Simulation summary

Compound, Symmetry, Case, Theory, Result
trigonal AgCsSeF₆, P312, -, PBEsol+D3(BJ), computed smallest direct gap 3.669 eV
trigonal MnS₂O₆F₂, P-3, "2D sheet, 1 layer thick", MACE-MPA-0+D3(BJ) (machine-learned potential), cleavage energy 0.17 J/m2